Calculated properties

crystal; space group; theory; result
SnGe₂SiO₈; Pmmn, No. 59; rigid-ion Morse (force field); "unit cell volume 234.4 Å³; number of formula units Z 2"
Ca₁₃Zn₂; P1̄, No. 2; r2SCAN meta-GGA; "unit cell volume 577.6 Å³; number of atoms in the cell 15"
InSbSeTe₂; Imm2, No. 44; DFT (PBEsol); "unit cell volume 568.5 Å³; number of formula units Z 4"
Zn₆S₅Te; P3m1, No. 156; SevenNet-l3i5 (machine-learned potential); unit cell volume (12 atoms) 260.7 Å³
Sr3MgCdAs2Se2; R3m; r2SCAN+rVV10; unit cell volume (hexagonal axes, 27 atoms) 741.1 Å³
WGe₂; I4/mmm, No. 139; DFT (PBEsol); "unit cell volume 89.60 Å³; number of atoms in the cell 6; volume per atom 14.93 Å³"
Mg₂Rh; Cmcm, No. 63; PET-OMAD-S (machine-learned potential); "unit cell volume 194.4 Å³; number of atoms in the cell 12"
Ti₂Au₈Zn; C2/m, No. 12; r2SCAN meta-GGA; "unit cell volume (22 atoms) 376.2 Å³; volume per atom 17.10 Å³"